Computed values

MACE-MPA-0 (machine-learned potential) run on InCuFe2Te4 in I-42m finished: unit cell volume (16 atoms) = 475.7 Å³